formula  space group  functional  remark  net spin moment [μ_B/atom]
DyMgCu4  #216  DFT-r2SCAN  4f moments left out  0.00
LiFeS2  #122  DFT-PBE  -  0.00
Li4N2(CN2)  P4/mmm  DFT-r2SCAN  -  0.00
BeCN2  #14  DFT-r2SCAN  -  0.00
K5CuSb2  #194  DFT-r2SCAN  -  0.00
Ta5Cu4Si4  #87  DFT-PBE  -  0.00
TlAcF6  P21/m  DFT-PBEsol  -  0.00
dolomite-type MgSn(BO3)2  -  r2SCAN+rVV10  -  0.00